Computed values

crystal & space group & functional & result \\
\hline
KAu5 & P6/mmm, No. 191 & r²SCAN & Fermi-level DOS projected onto Au 5d orbitals (per eV per Au atom) 0.071 \\
NiPt12Zn3 & P4/mmm, No. 123 & r²SCAN & Fermi-level DOS projected onto Ni 3d orbitals (per eV per Ni atom) 1.76; Fermi-level DOS projected onto Pt 5d orbitals (per eV per Pt atom) 0.84; Fermi-level DOS projected onto Zn 3d orbitals (per eV per Zn atom) 0.012 \\
FeNiPt & C2 & r²SCAN & Fermi-level DOS projected onto Fe 3d orbitals (per eV per Fe atom) 0.51; Fermi-level DOS projected onto Ni 3d orbitals (per eV per Ni atom) 0.73; Fermi-level DOS projected onto Pt 5d orbitals (per eV per Pt atom) 0.31 \\
Ca8Ag2Sn & C2/m & r²SCAN & Fermi-level DOS projected onto Ca 3d orbitals (per eV per Ca atom) 0.48; Fermi-level DOS projected onto Ag 4d orbitals (per eV per Ag atom) 0.022; Fermi-level DOS projected onto Sn 5s orbitals (per eV per Sn atom) 0.010; Fermi-level DOS projected onto Sn 5p orbitals (per eV per Sn atom) 0.30 \\
YMg2Ga6 & P6/mmm & r²SCAN & Fermi-level DOS projected onto Y 4d orbitals (per eV per Y atom) 0.74; Fermi-level DOS projected onto Ga 4s orbitals (per eV per Ga atom) 0.059; Fermi-level DOS projected onto Ga 4p orbitals (per eV per Ga atom) 0.27 \\
TaNi4Al3 & R-3m, No. 166 & r²SCAN & Fermi-level DOS projected onto Ta 5d orbitals (per eV per Ta atom) 0.95; Fermi-level DOS projected onto Ni 3d orbitals (per eV per Ni atom) 0.49; Fermi-level DOS projected onto Al 3p orbitals (per eV per Al atom) 0.23 \\
Ti3Ir2CuGa2Al & Amm2, No. 38 & r²SCAN & Fermi-level DOS projected onto Ti 3d orbitals (per eV per Ti atom) 0.45; Fermi-level DOS projected onto Ir 5d orbitals (per eV per Ir atom) 0.16; Fermi-level DOS projected onto Cu 3d orbitals (per eV per Cu atom) 0.049; Fermi-level DOS projected onto Ga 4s orbitals (per eV per Ga atom) 0.025; Fermi-level DOS projected onto Ga 4p orbitals (per eV per Ga atom) 0.069; Fermi-level DOS projected onto Al 3p orbitals (per eV per Al atom) 0.058 \\
ScRh5Ga4 & P4/mmm, No. 123 & r²SCAN & Fermi-level DOS projected onto Sc 3d orbitals (per eV per Sc atom) 0.27; Fermi-level DOS projected onto Rh 4d orbitals (per eV per Rh atom) 0.44; Fermi-level DOS projected onto Ga 4s orbitals (per eV per Ga atom) 0.058; Fermi-level DOS projected onto Ga 4p orbitals (per eV per Ga atom) 0.18 \\
FeCo5Zn2B2 & P4/mbm, No. 127 & r²SCAN & Fermi-level DOS projected onto Fe 3d orbitals (per eV per Fe atom) 0.17; Fermi-level DOS projected onto Co 3d orbitals (per eV per Co atom) 0.65; Fermi-level DOS projected onto Zn 3d orbitals (per eV per Zn atom) 0.019; Fermi-level DOS projected onto B 2p orbitals (per eV per B atom) 0.19 \\
KHgMnBr6 & P-31c, No. 163 & r2SCAN+U+rVV10 & Fermi-level DOS projected onto Hg 5d orbitals (per eV per Hg atom) 0.10; Fermi-level DOS projected onto Mn 3d orbitals (per eV per Mn atom) 1.08; Fermi-level DOS projected onto Br 4p orbitals (per eV per Br atom) 0.77 \\
SrAg7Al5 & Imm2, No. 44 & r²SCAN & Fermi-level DOS projected onto Sr 4d orbitals (per eV per Sr atom) 0.58; Fermi-level DOS projected onto Ag 4d orbitals (per eV per Ag atom) 0.046; Fermi-level DOS projected onto Al 3p orbitals (per eV per Al atom) 0.29 \\
Sr6Bi3O & Cmc21, No. 36 & r2SCAN+rVV10 & Fermi-level DOS projected onto Sr 4d orbitals (per eV per Sr atom) 0.43; Fermi-level DOS projected onto Bi 6s orbitals (per eV per Bi atom) 0.028; Fermi-level DOS projected onto Bi 6p orbitals (per eV per Bi atom) 0.092; Fermi-level DOS projected onto O 2p orbitals (per eV per O atom) 0.033 \\